Task: estimate the r2SCAN result for NaLa2TaO6 (P21/c) (at 300 K).
Answer: lattice thermal conductivity κL in the a direction 2.3 W/(m·K), κph ∥ b 2.1 W/(m·K) and κL along c 1.9 W/(m·K)

Q: What does r2SCAN give for monoclinic Ag₂In₂GeO₆ (C2/m, No. 12) (300 K)?
A: The phononic part of the thermal conductivity is 9.8 W/(m·K), the κ_lat without phonon-isotope scattering is 9.9 W/(m·K), the lattice thermal conductivity at a grain size of 100 nm is 5.7 W/(m·K), the lattice contribution to the thermal diffusivity is 4.4 mm²/s, the constant-volume heat capacity is 2.25 MJ/(m³ K) and the anharmonic linewidth/frequency (heat-capacity-weighted, %) is 2.7.

Q: What does r2SCAN give for monoclinic Na₅ReO₆ (C2/m, No. 12) (300 K)?
A: The phononic part of the thermal conductivity is 2.9 W/(m·K), the κ_lat without phonon-isotope scattering is 2.9 W/(m·K), the lattice thermal conductivity at a grain size of 100 nm is 2.3 W/(m·K), the lattice contribution to the thermal diffusivity is 1.1 mm²/s, the constant-volume heat capacity is 2.79 MJ/(m³ K) and the anharmonic linewidth/frequency (heat-capacity-weighted, %) is 4.3.

Task: estimate the r2SCAN result for Eu2HoTaO6 (P21/c) (at 300 K).
Answer: lattice thermal conductivity κL in the a direction 3.7 W/(m·K), κph ∥ b 3.9 W/(m·K) and κL along c 4.0 W/(m·K)

Q: What does r2SCAN+rVV10 give for orthorhombic In₃PS₃ (Pmn2₁, No. 31) (600 K)?
A: The phononic part of the thermal conductivity is 1.3 W/(m·K), the κ_lat without phonon-isotope scattering is 1.3 W/(m·K), the lattice thermal conductivity at a grain size of 100 nm is 1.1 W/(m·K), the lattice contribution to the thermal diffusivity is 0.86 mm²/s, the constant-volume heat capacity is 1.54 MJ/(m³ K) and the anharmonic linewidth/frequency (heat-capacity-weighted, %) is 5.3.

Task: estimate the r2SCAN+U result for rhombohedral Zn₂GaV₃O₈ (R3̄, No. 148) (300 K).
Answer: phononic part of the thermal conductivity 24 W/(m·K), κ_lat without phonon-isotope scattering 24 W/(m·K), lattice thermal conductivity at a grain size of 100 nm 9.7 W/(m·K), lattice contribution to the thermal diffusivity 8.0 mm²/s, constant-volume heat capacity 2.95 MJ/(m³ K) and anharmonic linewidth/frequency (heat-capacity-weighted, %) 1.1

Q: What does r2SCAN give for hexagonal MgB₂ (600 K) (remark: metallic, and in good metals electrons carry most of the heat; by r2SCAN, their part is 110 W/(m K) at 300 K; the lattice part leaves out scattering by electrons, so may be too high)?
A: The lattice thermal conductivity κL in the a direction is 34 W/(m·K), the κph ∥ b is 34 W/(m·K) and the κL along c is 12 W/(m·K).

In the lab, YVO4 (I41/amd) shows a thermal conductivity of 9.5 W/(m K) (single crystal, along c, undoped, approximate literature average).
Q: What does r2SCAN give for scheelite-type YVO₄ (I4₁/a, No. 88) (300 K)?
A: The phononic part of the thermal conductivity is 7.5 W/(m·K), the κ_lat without phonon-isotope scattering is 7.5 W/(m·K), the lattice thermal conductivity at a grain size of 100 nm is 5.6 W/(m·K), the lattice contribution to the thermal diffusivity is 2.9 mm²/s, the constant-volume heat capacity is 2.60 MJ/(m³ K) and the anharmonic linewidth/frequency (heat-capacity-weighted, %) is 1.6.

Q: What does r2SCAN give for CaSeO3 (Pnma) (at 300 K)?
A: The phononic part of the thermal conductivity is 4.9 W/(m·K), the κ_lat without phonon-isotope scattering is 5.0 W/(m·K), the lattice thermal conductivity at a grain size of 100 nm is 3.8 W/(m·K), the lattice contribution to the thermal diffusivity is 2.2 mm²/s, the constant-volume heat capacity is 2.25 MJ/(m³ K) and the anharmonic linewidth/frequency (heat-capacity-weighted, %) is 2.1.

Task: estimate the r2SCAN result for rhombohedral Lu₃ScO₆ (R3̄, No. 148) (300 K).
Answer: phononic part of the thermal conductivity 13 W/(m·K), κ_lat without phonon-isotope scattering 13 W/(m·K), lattice thermal conductivity at a grain size of 100 nm 5.8 W/(m·K), lattice contribution to the thermal diffusivity 5.3 mm²/s, constant-volume heat capacity 2.46 MJ/(m³ K) and anharmonic linewidth/frequency (heat-capacity-weighted, %) 1.4

Q: What does r2SCAN give for monoclinic YP₅ (P2₁/m, No. 11) (300 K)?
A: The phononic part of the thermal conductivity is 9.2 W/(m·K), the κ_lat without phonon-isotope scattering is 9.2 W/(m·K), the lattice thermal conductivity at a grain size of 100 nm is 5.4 W/(m·K), the lattice contribution to the thermal diffusivity is 5.4 mm²/s, the constant-volume heat capacity is 1.72 MJ/(m³ K) and the anharmonic linewidth/frequency (heat-capacity-weighted, %) is 0.82.

Q: What does r2SCAN give for monoclinic NiPt₃Si₄ (P2₁/m, No. 11) (600 K) (remark: metallic, and in good metals electrons carry most of the heat; by r2SCAN, their part is 32 W/(m K) at 300 K; the lattice part leaves out scattering by electrons, so may be too high)?
A: The lattice thermal conductivity κL in the a direction is 2.0 W/(m·K), the κph ∥ b is 2.5 W/(m·K) and the κL along c is 1.8 W/(m·K).

Task: estimate the r2SCAN result for hexagonal Zr₂N₂S (P6₃/mmc, No. 194) (300 K).
Answer: phononic part of the thermal conductivity 19 W/(m·K), κ_lat without phonon-isotope scattering 20 W/(m·K), lattice thermal conductivity at a grain size of 100 nm 12 W/(m·K), lattice contribution to the thermal diffusivity 8.5 mm²/s, constant-volume heat capacity 2.21 MJ/(m³ K) and anharmonic linewidth/frequency (heat-capacity-weighted, %) 0.81

Q: What does r2SCAN give for orthorhombic Sr₃Cu₂O₅ (Immm, No. 71) (600 K)?
A: The phononic part of the thermal conductivity is 3.6 W/(m·K), the κ_lat without phonon-isotope scattering is 3.6 W/(m·K), the lattice thermal conductivity at a grain size of 100 nm is 2.8 W/(m·K), the lattice contribution to the thermal diffusivity is 1.3 mm²/s, the constant-volume heat capacity is 2.85 MJ/(m³ K) and the anharmonic linewidth/frequency (heat-capacity-weighted, %) is 5.4.

Q: What does r2SCAN give for cubic Rb₃BiO₃ (P2₁3, No. 198) (300 K)?
A: The phononic part of the thermal conductivity is 0.68 W/(m·K), the κ_lat without phonon-isotope scattering is 0.68 W/(m·K), the lattice thermal conductivity at a grain size of 100 nm is 0.58 W/(m·K), the lattice contribution to the thermal diffusivity is 0.44 mm²/s, the constant-volume heat capacity is 1.55 MJ/(m³ K) and the anharmonic linewidth/frequency (heat-capacity-weighted, %) is 5.5.

Task: estimate the r2SCAN result for rhombohedral GaRhO₃ (R3̄, No. 148) (300 K).
Answer: lattice thermal conductivity κL in the a direction 20 W/(m·K), κph ∥ b 20 W/(m·K) and κL along c 18 W/(m·K)

Q: What does r2SCAN give for triclinic ordered Hf₀.₅Ti₀.₅O₂ (P1, No. 1) (300 K)?
A: The lattice thermal conductivity κL in the a direction is 4.2 W/(m·K), the κph ∥ b is 2.8 W/(m·K) and the κL along c is 4.0 W/(m·K).

Q: What does r2SCAN give for monoclinic TbNbO₄ (300 K)?
A: The lattice thermal conductivity κL in the a direction is 5.3 W/(m·K), the κph ∥ b is 4.0 W/(m·K) and the κL along c is 5.3 W/(m·K).

Q: What does r2SCAN+U give for orthorhombic CuCoPdO₄ (Imma, No. 74) (600 K)?
A: The lattice thermal conductivity κL in the a direction is 8.2 W/(m·K), the κph ∥ b is 8.9 W/(m·K) and the κL along c is 8.5 W/(m·K).

Task: estimate the r2SCAN result for triclinic Gd₃BiO₇ (P1̄, No. 2) (300 K).
Answer: phononic part of the thermal conductivity 3.2 W/(m·K), κ_lat without phonon-isotope scattering 3.2 W/(m·K), lattice thermal conductivity at a grain size of 100 nm 2.2 W/(m·K), lattice contribution to the thermal diffusivity 1.4 mm²/s, constant-volume heat capacity 2.37 MJ/(m³ K) and anharmonic linewidth/frequency (heat-capacity-weighted, %) 3.2

Task: estimate the r2SCAN+U result for trigonal NiAs₂O₆ (P3̄1m, No. 162) (300 K).
Answer: phononic part of the thermal conductivity 22 W/(m·K), κ_lat without phonon-isotope scattering 23 W/(m·K), lattice thermal conductivity at a grain size of 100 nm 13 W/(m·K), lattice contribution to the thermal diffusivity 7.8 mm²/s, constant-volume heat capacity 2.88 MJ/(m³ K) and anharmonic linewidth/frequency (heat-capacity-weighted, %) 0.84

Q: What does r2SCAN give for tetragonal CdBeS₂ (I4̄2d, No. 122) (600 K)?
A: The phononic part of the thermal conductivity is 3.9 W/(m·K), the κ_lat without phonon-isotope scattering is 4.0 W/(m·K), the lattice thermal conductivity at a grain size of 100 nm is 2.1 W/(m·K), the lattice contribution to the thermal diffusivity is 1.9 mm²/s, the constant-volume heat capacity is 2.07 MJ/(m³ K) and the anharmonic linewidth/frequency (heat-capacity-weighted, %) is 2.9.

Task: estimate the r2SCAN result for monoclinic MnSc₂Se₄ (C2/m, No. 12) (300 K).
Answer: phononic part of the thermal conductivity 2.9 W/(m·K), κ_lat without phonon-isotope scattering 2.9 W/(m·K), lattice thermal conductivity at a grain size of 100 nm 2.2 W/(m·K), lattice contribution to the thermal diffusivity 1.7 mm²/s, constant-volume heat capacity 1.70 MJ/(m³ K) and anharmonic linewidth/frequency (heat-capacity-weighted, %) 2.1

Task: estimate the r2SCAN+U result for Ba2La2NiTe2O12 (R-3) (at 300 K).
Answer: phononic part of the thermal conductivity 2.9 W/(m·K), κ_lat without phonon-isotope scattering 2.9 W/(m·K), lattice thermal conductivity at a grain size of 100 nm 2.0 W/(m·K), lattice contribution to the thermal diffusivity 1.2 mm²/s, constant-volume heat capacity 2.41 MJ/(m³ K) and anharmonic linewidth/frequency (heat-capacity-weighted, %) 2.7